Computed values

With r²SCAN, we obtain for rubidium silver gadolinium fluoride (Rb2AgGdF6) (Fm-3m, no. 225) a magnetisation of 0.42 T.
Calculations on VCr14Mn (Cmmm) with r²SCAN yield a magnetisation of 0.006 T and a spin polarisation at Fermi level of 47 %.
Calculations on ClK7N12 (R-3, no. 148) with r²SCAN yield a magnetisation of 0.17 T and a spin polarisation at Fermi level of 100 %.
With r²SCAN, we obtain for CaYRu2In4 (Amm2) a magnetisation of 0.013 T and a spin polarisation at Fermi level of 5 %.
With r²SCAN+rVV10, we obtain for AsEuNa3Sb2Sr2 (Amm2, no. 38) a magnetisation of 0.31 T.
Calculations on intermetallic La5Au2Zn (I4/mcm, no. 140) with r²SCAN yield a magnetisation of 0.038 T and a spin polarisation at Fermi level of 13 %.
With r²SCAN, we obtain for lanthanum nickel aluminum germanide (La2NiAl4Ge2) (I4/mmm, no. 139) a magnetisation of 0.065 T and a spin polarisation at Fermi level of -25 %.
With r²SCAN, we obtain for lanthanum molybdenum manganese silicide (LaMoMnSi2) (I-4m2, no. 119) a magnetisation of 0.26 T and a spin polarisation at Fermi level of -35 %.
With r²SCAN, we obtain for intermetallic La2HfFe9 (R-3m, no. 166) a magnetisation of 1.25 T and a spin polarisation at Fermi level of -46 %.
With r²SCAN, we obtain for intermetallic Co2Rh3Pd (Cmcm, no. 63) a magnetisation of 1.03 T and a spin polarisation at Fermi level of -20 %.
With r²SCAN+rVV10, we obtain for francium sodium copper chloride (Fr2NaCu2Cl6) (C2/m, no. 12) a magnetisation of 0.037 T and a spin polarisation at Fermi level of -100 %.
Calculations on silver uranium bromide (AgUBr6) (P-31m, no. 162) with r²SCAN+rVV10 yield a magnetisation of 0.045 T.
With r²SCAN, we obtain for intermetallic VFeRu (P-3m1, no. 164) a magnetisation of 0.85 T and a spin polarisation at Fermi level of 25 %.
With r²SCAN, we obtain for lithium manganese plutonium selenide (Li4MnPu3Se8) (R-3m, no. 166) a magnetisation of 0.60 T and a spin polarisation at Fermi level of 100 %.
With r²SCAN, we obtain for LiUAsO (P4/nmm) a magnetisation of 0.35 T.
Calculations on rubidium copper manganese bromide (Rb3CuMn2Br9) (P-3m1, no. 164) with r²SCAN+U+rVV10 yield a magnetisation of 0.24 T and a spin polarisation at Fermi level of 100 %.